SnSiO₄ in P4̄2₁m was studied in DFT-LDA, where its conventional cell volume equals 114.8 Å³, its number of formula units Z equals 2 and its volume per atom equals 9.570 Å³. Within r2SCAN meta-GGA, Pt₅HgAl₂ in Cmmm is found to have a conventional cell volume of 247.4 Å³ and a number of atoms in the cell of 16. La₃Bi₆Sb₂As in C2/m was studied in SOGGA11 (remark: doubtful: the cell isn't fully relaxed), where its conventional cell volume equals 699.6 Å³ and its number of formula units Z equals 2. HfZr3Pd2 in P4mm was studied in r2SCAN+SOC, where its conventional cell volume (6 atoms) equals 118.9 Å³ and its volume per atom equals 19.82 Å³. Within r2SCAN+rVV10, Ag₆Be₃Sn₂MoTe₁₁Br in Cm is found to have a conventional cell volume (Z = 2) of 1405 Å³ and a volume per atom of 29.27 Å³. Within CHGNet 0.3.0 (machine-learned potential), Ti₃VO₈ in C222 is found to have a conventional cell volume of 280.3 Å³ and a number of atoms in the cell of 24. Within MEAM (force field), MnFeNi₆ in P4/mmm is found to have a conventional cell volume of 90.12 Å³ and a number of formula units Z of 1. Co₄Si in P1̄ was studied in r2SCAN meta-GGA, where its conventional cell volume equals 212.8 Å³ and its number of formula units Z equals 4. LiBi in P4/mmm was studied in PET-MAD-S 1.6 (machine-learned potential), where its conventional cell volume equals 47.64 Å³ and its number of atoms in the cell equals 2. Within r2SCAN+rVV10, YBiHfO₅ in P2₁2₁2₁ is found to have a conventional cell volume of 450.9 Å³ and a number of formula units Z of 4. ThBeSn in P6₃/mmc was studied in r2SCAN meta-GGA, where its conventional cell volume (6 atoms) equals 135.5 Å³ and its volume per atom equals 22.58 Å³. Within DFT (PBE), YScO3 in Pnma is found to have a conventional cell volume of 250.3 Å³ and a number of formula units Z of 4. Within DFT (PBEsol), ScAgSn in P6̄m2 is found to have a conventional cell volume (3 atoms) of 60.78 Å³ and a volume per atom of 20.26 Å³. PdZnIn in I4/mmm was studied in r2SCAN meta-GGA, where its conventional cell volume equals 210.4 Å³, its number of formula units Z equals 4 and its volume per atom equals 17.53 Å³. CsRbAgSb in Ama2 was studied in r2SCAN+rVV10, where its conventional cell volume equals 624.3 Å³ and its number of atoms in the cell equals 16. Within r2SCAN meta-GGA, Ir2Pd3 in R-3m is found to have a conventional cell volume (hexagonal axes, 15 atoms) of 218.7 Å³ and a volume per atom of 14.58 Å³. Within PBE+D3(BJ), Li₂PbGeSe₄ in I4̄ is found to have a conventional cell volume (Z = 2) of 436.2 Å³. InAlGaP₃ in Cc was studied in SCAN+rVV10, where its conventional cell volume equals 522.3 Å³ and its number of formula units Z equals 4. Within DFT (PBEsol), Sr₂ZrGeO₆ in Fm3̄m is found to have a conventional cell volume of 495.7 Å³ and a number of formula units Z of 4. Within r2SCAN meta-GGA, TmY3Bi8Ta4O28 in P2/m is found to have a conventional cell volume of 638.0 Å³ and a number of formula units Z of 1. Within DFT (PBE), Al₄Ga₃As₇ in R3m is found to have a conventional cell volume (hexagonal axes, Z = 3) of 992.4 Å³. Within r2SCAN+SOC, SnSF₂ in P4/mmm is found to have a conventional cell volume (Z = 1) of 82.34 Å³. Within r2SCAN+rVV10, C₈H₇IO₃ in P1̄ is found to have a conventional cell volume (76 atoms) of 846.6 Å³. Within DFT (PBE), MnN in I4̄m2 is found to have a conventional cell volume of 39.80 Å³ and a number of atoms in the cell of 4.